Co2 Ge1 Ni1 Si2 (P4/mmm, #123) / LDA / net magnetic moment: 0.46 μB/formula unit
Al1 Ba2 O5 Y1 (P21/m, #11) / r2SCAN / net magnetic moment: 0.00 μB/formula unit
Al1 F4 Rb1 (Amm2, #38) / r2SCAN / net magnetic moment: 0.00 μB/formula unit
Ba2SrNiO4 (C2/c) / SOGGA (remark: another spin order may be lower) / net magnetic moment: 2.0 μB/formula unit
Cu1 H1 Sn1 Th1 (P3m1, #156) / r2SCAN / net magnetic moment: 0.00 μB/formula unit
Bi2 Pb2 Sr1 (R-3m, #166) / r2SCAN+rVV10 / net magnetic moment: 0.00 μB/formula unit
1T-ZrSe2 (P-3m1) / r2SCAN+rVV10 / net magnetic moment: 0.00 μB/formula unit
Ga1 La3 Ni1 S7 (P63, #173) / r2SCAN / net magnetic moment: 0.00 μB/formula unit
Ba1 Se3 V1 (Pm-3m, #221) / r2SCAN-L (remark: another spin order may be lower) / net magnetic moment: 1.16 μB/formula unit
Al2 Ge1 O12 Sb2 Si1 (Cmm2, #35) / r2SCAN+rVV10 / net magnetic moment: 0.00 μB/formula unit
NH4BiI4 (C2) / HSE06+D3 / net magnetic moment: 0.00 μB/formula unit
Au3 N9 Ti10 (P-3m1, #164) / r2SCAN / net magnetic moment: 0.00 μB/formula unit
O2 Sn1 (C2/m, #12) / HSE06 / net magnetic moment: 0.00 μB/formula unit
F6 Hg1 K2 Mn1 (I4/mmm, #139) / PBE+U / net magnetic moment: 0.00 μB/formula unit
In7Te (Fm-3m) / r2SCAN / net magnetic moment: 0.00 μB/formula unit
Hf3 Pb1 S18 Sb3 Sc1 Ta2 (P321, #150) / r2SCAN / net magnetic moment: 0.00 μB/formula unit